Simulation summary

crystal, space group, method, remark, ScAsO3–ScSbO3 mixing energy (R3m endmembers as reference) [meV/atom]
Sc4Sb3AsO12, R3m, LDA, doubtful: it includes the strain energy of another functional's geometry, 1.988